Computed values

[r2SCAN] yttrium silicide Y5Si3 (I4/mcm): net magnetization = 0.044 T, Fermi-level spin polarization = 63 %
[r2SCAN] barium ruthenium iridium oxide Ba4RuIr2O10 (Cmc2_1): net magnetization = 0.092 T
[r2SCAN] PtF3 (R-3): net magnetization = 0.22 T; vs expt.: saturation moment per atom 0.2 μB (LiSbF6 type, 4.2 K, magnetization vs 1/H)
[r2SCAN] Ag6Cu6Sb4SeS12 (I-43m): net magnetization = 0.038 T, Fermi-level spin polarization = -80 %
[r2SCAN] intermetallic U2Ru3Be (R-3m): net magnetization = 0.29 T, Fermi-level spin polarization = 46 %
[r2SCAN] Co3Ni3Ir (P63/m): net magnetization = 1.29 T, Fermi-level spin polarization = -72 %
[r2SCAN] intermetallic Ni5PtAl2 (Pbam): net magnetization = 0.22 T, Fermi-level spin polarization = -59 %
[r2SCAN+U] potassium manganese oxide KMn8O16 (P-1): net magnetization = 0.55 T, Fermi-level spin polarization = 100 %